Calculated properties

crystal & symmetry & method & result \\
\hline
tetragonal ZrTaRu & I4mm, #107 & PBEsol+DMFT & electronic heat capacity coefficient γ 2.799 mJ/(mol K²) \\
In5Te & Cmmm & r²SCAN & energy above hull 136 meV/atom; cohesive energy 2.40 eV/atom; states at Fermi level 0.36 per eV per atom; unenhanced Sommerfeld coefficient 5.16 mJ/(mol K²); density 6.85 g/cm³; formation energy with spin-orbit coupling -0.021 eV/atom \\